cubic NiLi6Cl8 (Fm-3m) by MACE-MPA-0 (machine-learned potential) -> unit cell volume 1090 Å³, number of atoms in the cell 60, volume per atom 18.16 Å³